Simulation summary

tetragonal perovskite PbTiO₃, tungsten in an interstitial position (Wᵢ) | DD-RSH-CAM | transition level ε(0/+) measured from the VBM: 2.66 eV | transition level ε(0/+) measured down from the CBM: 1.19 eV
orthorhombic Ba₂BiFeSe₅ (No. 62) | r2SCAN+rVV10 | shear elastic modulus: 17.8 GPa | modulus of elasticity in tension: 45.4 GPa | Poisson's ratio ν: 0.27 | ρ_calc: 5.83 g cm⁻³ | bulk modulus of elasticity: 32.1 GPa | elastic anisotropy (universal index): 1.1
(001) CoSb2-type IrN₂ surface, 6.9 Å film | r2SCAN | workfunction: 4.66 eV
Hg2NiPoO6 (R-3) | HSE06 | max. abs. magnetic moment per Ni atom (within atomic spheres): 1.69 μ_B
trigonal NaAgBaFeV₂O₈ (No. 156), +2% biaxial strain in the (0001) plane | r2SCAN | mean atomic volume: 13.3 Å³ per atom
crystalline Ta3MoN4 on amorphous Al2O3 with 4.5 O/nm² between them | r2SCAN with HSE06 band edges (remark: a learned potential made the glass; doubtful) | Schottky barrier to the valence band: 3.423 eV
TaW (Fd-3m), (100) surface, ending in half a plane of TaW over TaW | r2SCAN | workfunction: 3.70 eV
triclinic C₁₀H₁₂N₄O₂SZn (No. 2) | r2SCAN+rVV10 | distance to the convex hull: 199 meV/atom | cohesion energy: 4.72 eV per atom | ρ_calc: 1.84 g cm⁻³
rhombohedral NiCo₃Te₈ (No. 166) | r2SCAN+rVV10 | bare conduction-electron plasma energy Ep: 3.70 eV | smallest principal value of unscreened ħω_p: 2.10 eV | lowest-energy plasmon: 18.47 eV | solar absorptivity of the opaque material: 49 % | light transmittance τv of a 10 nm layer: 30 % | width of the photon-energy range with hyperbolic dispersion: 0.00 eV
orthorhombic KNa₂SbS₂Se₂ (No. 42) | HSE06 (remark: doubtful: it includes the strain energy of another functional's geometry) | enthalpy of mixing ΔH_mix from the Fmm2 end members Na₃SbS₂Se₂ and K₃SbS₂Se₂: -20.67 meV/atom
cubic V₂WMo (No. 225) | r2SCAN | critical strain at the ideal tensile strength: 20 % | theoretical tensile strength σ_max in the cubic [001] direction: 31.3 GPa
hexagonal Au₂PbGa₂ (No. 194) | HSE06 (remark: without LO-TO splitting) | highest Γ-point phonon frequency: 162 1/cm